{"formula": "rutile O2Sn", "sg": "P42/mnm, no. 136", "case": "nitrogen–niobium defect pair (N_O–Nb_Sn)", "xc": "HSE06", "remark": "N_O–Nb_Sn(+6) may not be converged; the host may rearrange around N_O–Nb_Sn(+6)", "metastable (6+/5+) defect level above the top of the valence band [eV]": 0.96, "metastable (6+/5+) defect level below the bottom of the conduction band [eV]": 1.88}
{"formula": "CO3Ti", "sg": "P21, no. 4", "xc": "r2SCAN+U+rVV10", "density [g/cm³]": 3.13, "formation energy with respect to competing phases [meV per atom]": 48, "total DOS at the Fermi energy [per eV per atom]": 0.02}